- Ba2MgS2Br2 [I4/mmm], +2.4% biaxial strain in the (001) plane: r2SCANh calculated band gap 3.7 eV